DFT results

At the r2SCAN level, SrRh2 (Fd-3m, #227) shows a unit cell volume of 455.5 Å³ and a number of atoms in the cell of 24.
At the r²SCAN+rVV10 level, Cs2Y2Sb2Se9 (C2/m) shows a unit cell volume (120 atoms) of 3584 Å³.
At the r2SCAN level, KLaPdO3 (C2/m, #12) shows a unit cell volume of 384.0 Å³ and a number of atoms in the cell of 24.
At the r²SCAN+rVV10 level, Sn3SbAs2 (P-3m1, #164) shows a unit cell volume of 150.7 Å³, a number of atoms in the cell of 6 and a volume per atom of 25.12 Å³.
According to r²SCAN+rVV10, LiHf3N4 (I4/mmm) has a unit cell volume of 176.8 Å³ and a number of atoms in the cell of 16.
At the MACE-MPA-0+D3(BJ) (machine-learned potential) level, AgIrS2 (R-3m, #166) shows a unit cell volume (hexagonal axes, Z = 3) of 207.2 Å³ and a volume per atom of 17.27 Å³.
At the SevenNet-0 (machine-learned potential) level, MnCoB (Ima2) shows a unit cell volume (12 atoms) of 106.7 Å³.
At the PBE level, Ca2HfSnO6 (P21/m) shows a unit cell volume (Z = 2) of 258.0 Å³.